{"formula": "TaHf2Si2", "sg": "P4/mbm", "case": "element: Hf", "xc": "r2SCAN, harmonic", "upper edge divided by lower edge of the lowest-frequency gap in the r2SCAN phonon spectrum (set to 1 without a gap)": 1.94, "r2SCAN ZPE [meV per atom]": 41.4, "phonon entropy at 298 K calculated with r2SCAN [J/(mol K)]": 141.5, "Hf phonon band center from r2SCAN [cm⁻¹]": 135, "mean force constant of Hf (r2SCAN) [N/m]": 214, "square root of the one-axis MSD of hafnium atoms at 0 K calculated with the r²SCAN functional [Å]": 0.0278}
{"formula": "Ti2ON", "sg": "R-3m", "xc": "r2SCAN, harmonic", "upper edge divided by lower edge of the lowest-frequency gap in the r2SCAN phonon spectrum (set to 1 without a gap)": 1.04, "r2SCAN ZPE [meV per atom]": 68.2, "phonon entropy at 298 K calculated with r2SCAN [J/(mol K)]": 67.6, "C_V per unit volume at 298 K (r²SCAN, harmonic) [MJ/(m³·K)]": 3.26}
{"formula": "SrBa2SeO6", "sg": "Fm-3m", "xc": "r2SCAN+rVV10, harmonic", "upper edge divided by lower edge of the lowest-frequency gap in the r2SCAN phonon spectrum (set to 1 without a gap)": 1.15, "r2SCAN ZPE [meV per atom]": 59.1, "phonon entropy at 298 K calculated with r2SCAN [J/(mol K)]": 238, "ω_tilt of the octahedra in r2SCAN (< 0 if imaginary) [cm⁻¹]": 70}
{"formula": "Gd3SbO7", "sg": "Cmcm", "xc": "harmonic phonons (r2SCAN, with PBEsol's Born charges)", "upper edge divided by lower edge of the lowest-frequency gap in the r2SCAN phonon spectrum (set to 1 without a gap)": 1.01, "r2SCAN ZPE [meV per atom]": 60.3, "phonon entropy at 298 K calculated with r2SCAN [J/(mol K)]": 244, "constant-volume heat capacity at 298 K (r2SCAN, harmonic approximation) [J/(mol K)]": 218}
{"formula": "InSc4N3", "sg": "P63/mmc", "xc": "r2SCAN, harmonic", "upper edge divided by lower edge of the lowest-frequency gap in the r2SCAN phonon spectrum (set to 1 without a gap)": 1, "r2SCAN ZPE [meV per atom]": 60.3, "phonon entropy at 298 K calculated with r2SCAN [J/(mol K)]": 158.4}
{"formula": "CuSbSe", "sg": "Pnma", "xc": "r2SCAN, harmonic", "upper edge divided by lower edge of the lowest-frequency gap in the r2SCAN phonon spectrum (set to 1 without a gap)": 1.11, "r2SCAN ZPE [meV per atom]": 24.1, "phonon entropy at 298 K calculated with r2SCAN [J/(mol K)]": 121.8}
{"formula": "Zn2BeNi3", "sg": "P4/mmm", "xc": "r2SCAN, harmonic", "upper edge divided by lower edge of the lowest-frequency gap in the r2SCAN phonon spectrum (set to 1 without a gap)": 1.68, "r2SCAN ZPE [meV per atom]": 44.0, "phonon entropy at 298 K calculated with r2SCAN [J/(mol K)]": 156.0}
{"formula": "CuAgSb2Te2S2", "sg": "Cmc21", "xc": "r2SCAN+rVV10, harmonic", "upper edge divided by lower edge of the lowest-frequency gap in the r2SCAN phonon spectrum (set to 1 without a gap)": 1.26, "r2SCAN ZPE [meV per atom]": 24.1, "phonon entropy at 298 K calculated with r2SCAN [J/(mol K)]": 342.4}
{"formula": "V3Ca2O8", "sg": "C2/m", "xc": "harmonic phonons (r2SCAN, with PBEsol+U's Born charges)", "upper edge divided by lower edge of the lowest-frequency gap in the r2SCAN phonon spectrum (set to 1 without a gap)": 1, "r2SCAN ZPE [meV per atom]": 68.7, "phonon entropy at 298 K calculated with r2SCAN [J/(mol K)]": 230, "constant-volume heat capacity at 298 K (r2SCAN, harmonic approximation) [J/(mol K)]": 246}
{"formula": "Ta2Si", "sg": "I4/mcm", "case": "element: Ta", "lab value": "standard entropy = 105.5 J/(mol K) (298 K)", "xc": "r2SCAN, harmonic", "upper edge divided by lower edge of the lowest-frequency gap in the r2SCAN phonon spectrum (set to 1 without a gap)": 1.74, "r2SCAN ZPE [meV per atom]": 41.0, "phonon entropy at 298 K calculated with r2SCAN [J/(mol K)]": 87.3, "Ta phonon band center from r2SCAN [cm⁻¹]": 137, "mean force constant of Ta (r2SCAN) [N/m]": 226, "square root of the one-axis MSD of tantalum atoms at 0 K calculated with the r²SCAN functional [Å]": 0.0273}
{"formula": "Zn5Te4Se", "sg": "P3m1", "xc": "r2SCAN+rVV10, harmonic", "upper edge divided by lower edge of the lowest-frequency gap in the r2SCAN phonon spectrum (set to 1 without a gap)": 1, "r2SCAN ZPE [meV per atom]": 24.6, "phonon entropy at 298 K calculated with r2SCAN [J/(mol K)]": 402}
{"formula": "BeGe20Si10N40", "sg": "Pm", "xc": "r2SCAN, harmonic", "upper edge divided by lower edge of the lowest-frequency gap in the r2SCAN phonon spectrum (set to 1 without a gap)": 1.02, "r2SCAN ZPE [meV per atom]": 97.0, "phonon entropy at 298 K calculated with r2SCAN [J/(mol K)]": 909}